Ba2Cd2In (Immm) was studied in PET-MAD-S 1.6 (machine-learned potential), where its cell volume V (Z = 2) equals 348.8 Å³. Within r²SCAN+U, Co₂Cr₂O₇ (C2/m) is found to have a cell volume V of 247.1 Å³ and a number of formula units Z of 2. Sc₃AuIn₂ (P4/mmm) was studied in r2SCAN, where its cell volume V equals 128.8 Å³ and its number of atoms in the cell equals 6. Within r²SCAN+SOC, Pb₄Hg₂Se₅Te (P3̄m1) is found to have a cell volume V of 336.3 Å³ and a number of atoms in the cell of 12.